First-principles data

## rhombohedral Sc₂Te₃ (space group R-3)
HSE06 with spin–orbit coupling results
undoped conductivity over relaxation time (a, 300 K): 0.00010 ×10¹⁸ per Ω m s
undoped conductivity over relaxation time (a, 600 K): 0.058 ×10¹⁸ per Ω m s
undoped conductivity over relaxation time (a, 900 K): 0.56 ×10¹⁸ per Ω m s
undoped conductivity over relaxation time (c, 300 K): 5.2e-05 ×10¹⁸ per Ω m s
undoped conductivity over relaxation time (c, 600 K): 0.036 ×10¹⁸ per Ω m s
undoped conductivity over relaxation time (c, 900 K): 0.38 ×10¹⁸ per Ω m s

## Cd4ZnTe5 (space group R3m)
HSE06 with spin–orbit coupling results
undoped conductivity over relaxation time (900 K): 0.0013 ×10¹⁸ per Ω m s

## hexagonal CsMo₃S₃ (space group P6₃/m)
r²SCAN with spin–orbit coupling results
remark: The undoped crystal's own electrons and holes change the coefficient by 10 μV/K or more up to 10²⁰ per cm³ at 300 K, up to 10²⁰ at 600 K and up to 10²⁰ at 900 K, and the second set's often at heavier doping and lower temperature too. Those values, of which some even have their sign reversed, hang on the gap, and on giving electrons and holes the same relaxation time. r2SCAN usually makes a gap too narrow. HSE06 gives these bands a gap of 0.02 eV
undoped conductivity over relaxation time (a, 300 K): 0.0054 ×10¹⁸ per Ω m s
undoped conductivity over relaxation time (a, 600 K): 0.012 ×10¹⁸ per Ω m s
undoped conductivity over relaxation time (a, 900 K): 0.020 ×10¹⁸ per Ω m s
undoped conductivity over relaxation time (c, 300 K): 170 ×10¹⁸ per Ω m s
undoped conductivity over relaxation time (c, 600 K): 210 ×10¹⁸ per Ω m s
undoped conductivity over relaxation time (c, 900 K): 210 ×10¹⁸ per Ω m s

## PtTi3S8 (space group R-3m)
HSE06 with spin–orbit coupling results
undoped conductivity over relaxation time (600 K): 0.0048 ×10¹⁸ per Ω m s
undoped conductivity over relaxation time (900 K): 0.11 ×10¹⁸ per Ω m s